Simulation summary

compound & space group & functional & imaginary part of the film's refractive index at 248 nm & n$_{film}$(248 nm) \\
\hline
RuTaO$_{4}$ & Cmmm, No. 65 & r²SCAN, with independent particles & 0.85 & 2.57 \\
Ba$_{3}$ZnO$_{4}$ & R$\bar{3}$c, No. 167 & r²SCAN with the gap of HSE06, with independent particles & 0.21 & 2.34 \\
Co3B2 & P4/mbm & r²SCAN, with independent particles & 1.98 & 2.25 \\